First-principles data

When Pb$_{2}$ZrTiO$_{6}$(100) [perovskite (110)]/Si$_{3}$Ge(210) [diamond structure (310)] is calculated with r²SCAN+rVV10, the W$_{sep}$ is 1.95 J/m^2 and the shortest film–substrate distance is 1.68 Å.

We ran r²SCAN+rVV10 on P6322 Ni3N(10-11) on R-3m PdCoO2(01-12) and found that its W$_{sep}$ is 2.41 J/m^2, its shortest film–substrate distance is 1.85 Å and its contact potential difference Φ(Ni$_{3}$N) − Φ(PdCoO$_{2}$) is -0.58 eV.

We ran r²SCAN+rVV10 on BaAl$_{2}$Te$_{4}$(100)/HfSiO$_{4}$(101) and found that its W$_{sep}$ is 0.63 J/m^2, its shortest film–substrate distance is 2.65 Å and its interface dipole is 1.37 eV.

We ran r²SCAN+rVV10 on Al(100)/YScO$_{3}$(001), coincidence cell 4 (remark: this method failed a lab check: work of separation) and found that its W$_{sep}$ is 1.58 J/m^2.

When P63/mmc Be(0001) on P63/mmc Re(0001) is calculated with r²SCAN+rVV10, the W$_{sep}$ is 4.83 J/m^2, the shortest film–substrate distance is 2.15 Å and the contact potential difference Φ(Be) − Φ(Re) is 0.32 eV.

We ran r²SCAN+rVV10 on ErMg(100)/Hf$_{3}$Al$_{3}$C$_{5}$(0001) and found that its W$_{sep}$ is 2.49 J/m^2, its shortest film–substrate distance is 2.81 Å and its contact potential difference Φ(ErMg) − Φ(Hf$_{3}$Al$_{3}$C$_{5}$) is -0.186 eV.

When P-62m SrP(10-10) on Pm-3m BaSnO3(110) is calculated with r²SCAN+rVV10, the W$_{sep}$ is 2.08 J/m^2, the shortest film–substrate distance is 1.67 Å and the interface dipole is -1.81 eV.

When Pb$_{2}$ZrTiO$_{6}$(110) [perovskite (100)]/ZnSe(100) is calculated with r²SCAN+rVV10, the W$_{sep}$ is 1.08 J/m^2 and the shortest film–substrate distance is 1.89 Å.

When KLuS$_{2}$(10$\bar{1}$4)/AgAlTe$_{2}$(110) is calculated with r²SCAN+rVV10, the W$_{sep}$ is 0.448 J/m^2, the shortest film–substrate distance is 2.27 Å and the interface dipole is -1.31 eV.

We ran r²SCAN+rVV10 on Fm-3m Rh2P(111) on P-6m2 InSe(0001) (remark: this method failed a lab check: work of separation) and found that its W$_{sep}$ is 1.02 J/m^2.

When Mg(10$\bar{1}$0)/Co$_{2}$B(101) is calculated with r²SCAN+rVV10, the W$_{sep}$ is 2.74 J/m^2, the shortest film–substrate distance is 2.26 Å and the contact potential difference Φ(Mg) − Φ(Co$_{2}$B) is -0.873 eV.

When NiAl(110)/TiO2-terminated BaTiO$_{3}$(001) is calculated with r²SCAN+rVV10 (remark: this method failed a lab check: a work of adhesion's change between two substrates), the W$_{sep}$ is 1.54 J/m^2, the min(W$_{sep}$, 2γ_metal) is 1.54 J/m^2 and the Young–Dupré contact angle is 103 deg.

When La$_{2}$Si$_{2}$O$_{7}$(001)/SrAgP(10$\bar{1}$2) is calculated with r²SCAN+rVV10, the W$_{sep}$ is 0.903 J/m^2 and the shortest film–substrate distance is 2.39 Å.

When LaNbO$_{4}$(010)/HfSiO$_{4}$(110) is calculated with r²SCAN+rVV10, the W$_{sep}$ is 1.00 J/m^2, the shortest film–substrate distance is 2.03 Å and the interface dipole is -0.72 eV.

When TiC(100)/Te$_{2}$SO$_{7}$(010) is calculated with r²SCAN+rVV10 (remark: this method failed a lab check: work of separation), the W$_{sep}$ is 0.208 J/m^2.

We ran r²SCAN+rVV10 on In(001)/TiSi$_{2}$(010) [Cmcm], coincidence cell 2 and found that its W$_{sep}$ is 1.88 J/m^2, its shortest film–substrate distance is 2.63 Å and its contact potential difference Φ(In) − Φ(TiSi$_{2}$) is 0.178 eV.

We ran r²SCAN+rVV10 on SrS(100)/PbS(100) and found that its W$_{sep}$ is 0.929 J/m^2 and its shortest film–substrate distance is 2.98 Å.

We ran r²SCAN+rVV10 on P63/mmc BN(0001) on F-43m ZnSe(110) and found that its W$_{sep}$ is 0.242 J/m^2, its shortest film–substrate distance is 3.41 Å and its interface dipole is -0.173 eV.

We ran r²SCAN+rVV10 on Hf$_{3}$Si$_{2}$(100)/SnO$_{2}$(100) (remark: this method failed a lab check: work of separation) and found that its W$_{sep}$ is 3.74 J/m^2.

We ran r²SCAN+rVV10 on HoTl(110)/Pt$_{2}$Si(101), coincidence cell 2 and found that its W$_{sep}$ is 3.07 J/m^2, its shortest film–substrate distance is 2.72 Å and its contact potential difference Φ(HoTl) − Φ(Pt$_{2}$Si) is -1.15 eV.

When BaF$_{2}$(111)/LaSeF(0001) is calculated with r²SCAN+rVV10, the W$_{sep}$ is 0.930 J/m^2, the shortest film–substrate distance is 2.55 Å and the interface dipole is -3.11 eV.

When InSe(0001) [P6$_{3}$/mmc]/TcP$_{3}$(100) is calculated with r²SCAN+rVV10, the W$_{sep}$ is 0.26 J/m^2, the shortest film–substrate distance is 3.23 Å and the interface dipole is -0.08 eV.

When P63/mmc MnSb(10-10) on Fm-3m SrS(100) is calculated with r²SCAN+rVV10 (remark: this method failed a lab check: work of separation), the W$_{sep}$ is 0.322 J/m^2.

When Pm-3m RuAl(100) on P-421m BaS3(001) is calculated with r²SCAN+rVV10 (remark: this method failed a lab check: work of separation), the W$_{sep}$ is 3.74 J/m^2.